(100) Ca$_{2}$SnS$_{4}$ surface (Pnma), Ca-terminated, with 2 S beneath | r2SCAN+rVV10 | E − E$_{VBM}$ of occupied surface states: 0.52 eV | direction-averaged surface stress (tensile positive): -1.4 N/m
Mg$_{5}$AuZn$_{4}$ (P4/mmm) | DFT (r2SCAN) | L* (CIELAB colour): 94 | a* value: 2 | b* (CIELAB color): 4 | C* (CIELAB color): 5
(10-10) U$_{3}$TiGe$_{5}$ surface (P6$_{3}$/mcm) | DFT (r2SCAN) | r2SCAN-calculated energy of nondissociative adsorption of CH$_{4}$: -0.36 eV
Pu$_{2}$HCl$_{8}$ (P-1) | r2SCAN+U | saturation magnetization: 0.35 T
CsN3 (P4/mmm) | HSE06+BSE | electron–hole binding energy of the lowest direct excitonic state: 2.827 eV
Ba$_{2}$Cu$_{2}$CoO$_{2}$S$_{2}$ (I4/mmm) | DFT (r2SCAN) | V$_{zz}$ at the O nucleus: 6.65 ×10²¹ V/m² | O quadrupolar asymmetry parameter η$_{Q}$: 0.69 | modulus of the oxygen nuclear quadrupole coupling e²Qq/h: 4.12 MHz | highest NQR transition frequency for O: 1.15 MHz | V$_{zz}$ at the S nucleus: 0.99 ×10²¹ V/m² | S quadrupolar asymmetry parameter η$_{Q}$: 0.98
film of SrO$_{2}$(001) (I4/mmm) on ScAlN$_{2}$(100) (Pmc2$_{1}$) [wurtzite (11-20)], coincidence cell 2 | r2SCAN+rVV10 with HSE06 band edges | valence band lineup (SrO$_{2}$ measured from ScAlN$_{2}$): -1.93 eV | conduction band lineup (SrO$_{2}$ measured from ScAlN$_{2}$): -1.44 eV
ScPd$_{4}$Au (Cmmm) | DFT (r2SCAN) | density of electronic states g(E) within roughly 0.2 eV on either side of the Fermi level: 0.344 states/eV per atom
scheelite-type GdVO$_{4}$ | DFT (r2SCAN) | E$_{hull}$: 22 meV per atom | cohesion energy: 6.57 eV atom⁻¹ | density: 6.18 g cm⁻³; vs expt.: GdVO4 (I41/amd): density 5.47 g/cm³ (single crystal)
amorphous N$_{57.14}$Si$_{42.86}$, magnesium atom occupying a silicon site | hybrid DFT (HSE06) (remark: this method missed its lab check in oxides; a learned potential made the glass) | σ of the vertical level E − E$_{V}$ over sites, q = -1 → -2: 0.55 eV
Ga$_{4}$AlInN$_{6}$ (R3), +1% (11-20) biaxial strain | hybrid DFT (HSE06) | a: 5.626 Å | unit-cell parameter c: 15.84 Å | density: 5.840 g cm⁻³ | mean distance to the closest neighbouring atom: 1.943 Å | shortest Ga–neighbor distance in the first coordination shell: 1.942 Å | longest Ga bond length in the first coordination shell: 2.006 Å
C5H5Cl2Ru (C2/c) | hybrid DFT (HSE06) | calculated minimum direct band gap: 2.21 eV | calculated band gap including spin-orbit coupling: 2.20 eV
Ti2Pt2GaBi (I-42d), (001) surface, ending in half a plane of Pt over Ti, from the bulk band edges | hybrid DFT (HSE06) | VBM depth below vacuum: 4.7 eV
LiMgPtSb (F-43m) | DFT (r2SCAN) | a: 6.480 Å; vs expt.: a = 6.308 Å (filled zincblende type)
MnCo$_{3}$Ga$_{4}$ (P4/mmm), uniaxial strain ε = +2% along [001] | DFT (r2SCAN) (remark: without LO-TO splitting) | maximum zone-center phonon frequency (no LO-TO splitting): 251 cm⁻¹
CsKPbF$_{6}$ (P3m1), -3% (0001) biaxial strain | HSE06+BSE | electron–hole binding energy of the lowest direct excitonic state: 2.696 eV | lowest dipole-allowed exciton energy: 3.514 eV | BSE refractive index at 589 nm: 1.656
Sc5Ni2Sb (I4/mcm) | DFT (r2SCAN) (remark: the magnetic order is undecided) | largest site-resolved magnetic moment: 0.09 Bohr magnetons | saturation magnetization: 0.03 T | absolute DOS spin polarization at E$_{F}$: 19 %
m-HfO$_{2}$, pair made of an yttrium atom occupying a hafnium lattice site and a calcium atom occupying a hafnium lattice site | PBE0 (remark: the host may rearrange around Ca_Hf–Y_Hf(-1)) | (-/3-) thermodynamic transition level above the valence band edge: 2.04 eV
Pd$_{2}$CuAu$_{4}$ (C2/m) | DFT (r2SCAN) | V$_{zz}$ at the Pd nucleus: -1.64 ×10²¹ V/m² | Pd quadrupolar asymmetry parameter η$_{Q}$: 0.01 | modulus of the palladium nuclear quadrupole coupling e²Qq/h: 26.2 MHz | highest NQR transition frequency for Pd: 7.86 MHz | V$_{zz}$ at the Cu nucleus: 0.85 ×10²¹ V/m² | Cu quadrupolar asymmetry parameter η$_{Q}$: 0.23
Mn$_{3}$Pb (Pm-3m) | DFT (r2SCAN) (remark: not the ground state) | mean atomic volume: 18 A^3/atom
ZnTa2O6 (Pbcn), (001) surface, ending in 2 O over O, from the bulk band edges | hybrid DFT (HSE06) | VBM depth below vacuum: 8.8 eV
PtPdNi$_{2}$Si$_{2}$ (P4mm) | MVS | density of electronic states g(E) within roughly 0.2 eV on either side of the Fermi level: 0.131 states/eV per atom
Mg$_{2}$(SeO$_{3}$)F$_{2}$ (Pnma), chlorine atom occupying an oxygen lattice site, growth environment most conducive to this defect, lattice site 4c (0.16, 0.25, 0.1) | r2SCAN with HSE06 band edges | defect formation enthalpy with the Fermi energy at midgap: 2.12 eV
Ba$_{7}$Ag(BO$_{3}$)$_{6}$ (P-1) | DFT (r2SCAN) | V$_{zz}$ at the Ag nucleus: -10.0 ×10²¹ V/m² | Ag quadrupolar asymmetry parameter η$_{Q}$: 0.47